Within G0W0@r2SCAN, disilicon dinitride oxide in No. 36 is found to have a calculated Eg^dir (G0W0+SOC) of 7.60 eV and a calculated difference between the direct and fundamental band gaps (G0W0+SOC) of 0.00 eV.